Calculated properties

DFT-HSE06 run on double perovskite Ba₂NiWO₆ finished: formation energy from the elements = -2.51 eV per atom
DFT-r2SCAN run on tetragonal CsTaCl₂F₄ (P4₂/mcm) finished: formation energy from the elements = -2.95 eV per atom
BEEF-vdW run on Pd2Pt13 (P-1) (remark: doubtful: it includes the strain energy of another functional's geometry) finished: formation energy from the elements = 0.01 eV per atom
r²SCAN+U run on monoclinic BaCaVO(PO₄)₂ (P2₁/c) finished: formation energy from the elements = -2.99 eV per atom